Simulation summary

monoclinic hafnium dioxide (space group P21/c, no. 14), La–Sr defect pair (La_Hf–Sr_Hf) by r2SCAN (remark: the host may rearrange around La_Hf–Sr_Hf(-1); the host may rearrange around Sr_Hf(0)) => binding energy E_b for La_Hf⁻ + Sr_Hf⁰ ⇌ (La_Hf-Sr_Hf)⁻ (positive means attraction) 0.59 eV